First-principles data

SrCaPt2Al6 (Amm2); PET-OMAD-S (machine-learned potential); unit cell volume 398.6 Å³; number of atoms in the cell 20
Mn6ZnSn (Pm); MACE-MPA-0 (machine-learned potential) (remark: doubtful); unit cell volume (8 atoms) 106.5 Å³; volume per atom 13.31 Å³
CsRb₂Ba₂Br₇ (#44); r2SCAN+rVV10; volume of the unit cell 1096 Å³; number of atoms in the cell 24
ZnPtF₆ (#148); HSE06; unit cell volume (hexagonal axes, 24 atoms) 313.2 Å³; volume per atom 13.05 Å³
Fe₃Ni₂Rh₃ (#71); r2SCAN; volume of the conventional unit cell (Z = 2) 203.4 Å³
Er₂CdS₄ spinel; r2SCAN0; unit cell volume 1380 Å³; number of formula units Z 8
Sr-åkermanite (Sr₂MgSi₂O₇) (#113); r2SCAN; unit-cell volume (Z = 2) 331.4 Å³; volume per atom 13.81 Å³
BaSrMn₂O₆ (#225); PBE (remark: not the ground state); volume of the conventional unit cell 474.3 Å³; number of atoms in the cell 40
Nb₅Ge (#10); HSE06; cell volume V 103.8 Å³; number of atoms in the cell 6; volume per atom 17.29 Å³
monoclinic Li₂ZrO₃ (#15); vdW-DF-cx; cell volume V 244.3 Å³; number of atoms in the cell 24
Au₅CuSn₂ (#25); PBEsol; cell volume 144.3 Å³; number of atoms in the cell 8
ZrNbGa₄ (#216); r2SCAN; conventional cell volume (24 atoms) 387.9 Å³
Ba3MnPu2O9 (P-3m1); r2SCAN+U; volume of the conventional unit cell 232.3 Å³; number of atoms in the cell 15
NaLaCrO4 (P4/nmm); PBE+U; unit cell volume 183.3 Å³; number of formula units Z 2; volume per atom 13.09 Å³
LaNiCu₂ (#160); r2SCAN+rVV10; volume of the conventional unit cell (hexagonal axes) 212.0 Å³; number of atoms in the cell 12
Sr₂CuZn (#160); PET-MAD-S 1.6 (machine-learned potential); volume of the conventional unit cell (hexagonal axes, 12 atoms) 396.9 Å³; volume per atom 33.08 Å³
BaNd₂CuO₅ (#127); HSEsol; cell volume 254.5 Å³; number of atoms in the cell 18; volume per atom 14.14 Å³
Ba₂Au₂STeF₂ (#99); PET-MAD-S 1.6 (machine-learned potential); volume of the conventional unit cell 184.3 Å³; number of atoms in the cell 8
Sr₂ScRuO₆ (#12); r2SCAN; unit cell volume 253.0 Å³; number of atoms in the cell 20; volume per atom 12.65 Å³
In2Al2PAs3 (Cmm2); PBEsol; conventional cell volume 394.5 Å³; number of atoms in the cell 16; volume per atom 24.66 Å³
InY₂AlN₄ (#115); PET-OMat-S (machine-learned potential); unit cell volume 121.9 Å³; number of atoms in the cell 8
Y₆CoBi₂ (#44); r2SCAN+rVV10; cell volume V (36 atoms) 1001 Å³
AgSbSeS (F-43m); r2SCAN; unit-cell volume 1444 Å³; number of formula units Z 16
HfTiWPd (#99); r2SCAN; cell volume (4 atoms) 67.77 Å³; volume per atom 16.94 Å³